{"formula": "C7H7NO6Sr", "sg": "#2", "case": "Va(N)", "xc": "DD-RSH-CAM", "transition level below conduction band (+1/0) [eV]": 5.58, "transition level above valence band (0/-1) [eV]": 4.10, "transition level below conduction band (0/-1) [eV]": 2.63}
{"formula": "Sn3F8", "sg": "P21/c", "case": "S on F's site, site 4e at 0.31 0.04 0.14", "xc": "r²SCAN+rVV10 with HSE06 band edges", "transition level below conduction band (+3/+2) [eV]": 4.21, "transition level above valence band (+2/+1) [eV]": 0.91, "transition level below conduction band (+2/+1) [eV]": 3.59, "transition level above valence band (+1/0) [eV]": 1.62, "transition level below conduction band (+1/0) [eV]": 2.88}